{"compound": "UIr2", "space_group": "Fd-3m", "method": "r²SCAN", "first-neighbor distance r(Ir–Ir) [Å]": 2.66, "distance between the nearest uranium and iridium atoms [Å]": 3.12}